1. Ca2Pd2In (space group Cmmm, orthorhombic): r2SCAN meta-GGA energy above hull 71 meV/atom, cohesive energy 3.65 eV/atom, states at Fermi level 0.43 per eV per atom, unenhanced Sommerfeld coefficient 5.00 mJ/(mol K²), density 5.72 g/cm³